Computed values

According to r²SCAN+rVV10, Bi2LaFr3O6 (P-3m1) has a volume of 24.4 Å³/atom.